Compound & Space group & Functional & Mean AM spin splitting at the HSE06 level [eV] \\
\hline
Ni2CrO5 & I41/amd & HSE & 0.069 \\